Compound	Symmetry	Functional	Cell volume (48 atoms) [Å³]	Volume per atom [Å³]
MoSCl	F-43m	r²SCAN+rVV10	911.5	18.99